formula; symmetry; case; theory; remark; net moment [μB per atom]
hexagonal Cr4GeN2Sn; P-6m2; -; r²SCAN; -; 0.0
tetragonal Al3BN4; I-42m; -; r²SCAN; -; 0.0
cubic EuO6Ra2Sb; Fm-3m; -; r²SCAN; -; 0.6
Mg3NiO4; R-3m; -; r²SCAN+U; the magnetic order is undecided; 0.2
rhombohedral B2CsH8K; R-3m; -; r²SCAN; -; 0.0
PbCdUO6; P312; -; r²SCAN; -; 0.0
KIrO4; I41/a; -; r²SCAN; -; 0.0
tetragonal As4Ca4Sn; P-42_1c; -; r²SCANh; -; 0.0
tetragonal FeMo4; I4/m; -; r²SCAN; -; 0.5
cubic H6KNi2Sr; Fm-3m; -; r²SCAN; -; 0.0
Zr2Mn3Ir; R-3m; -; r²SCAN; the magnetic order is undecided; 0.4
hexagonal Rh6Si4Y; P-6m2; -; r²SCAN; -; 0.0
orthorhombic GeO6W2; Pmc2_1; -; r²SCAN; the magnetic order is undecided; 0.0
monoclinic CuF9Pd2Rb3; C2/m; -; r²SCAN+U; -; 0.0
trigonal CuMnO6Pt; P-31c; -; r²SCAN; -; 0.3
orthorhombic DyFeMn; Imma; -; r²SCAN; 4f moments left out; 0.0
trigonal C6ClS2Sc6Ta3; P-3m1; -; r²SCAN; -; 0.0
MnICl; P21/m; -; r²SCAN+U+rVV10; -; 0.0
orthorhombic terbium manganite; -; -; PBE+D3; "in its own antiferromagnetic order; 4f moments left out"; 0.0
monoclinic MnSe5Ta; P2_1/m; +0.75% uniaxial strain along [010]; rVV10; not the ground state; 0.5
InZnVF6; P312; (11-20) surface, 8.0 Å film; HSE; -; 0.2
trigonal FeNi2Pd6; P-3; -; r²SCAN; -; 0.8
CaRh2As2; I4/mmm; -; r²SCAN; -; 0.0
cubic HfZn5; F-43m; -; r²SCAN; -; 0.0